Compound & Symmetry & System & Theory & Distance from carbon to the furthest atom in its first coordination sphere [Å] & Volumetric change [%] \\
\hline
C6H8O5 & P2/c & at p = 2 GPa & HSE06+D3 & 1.388 & -8.005 \\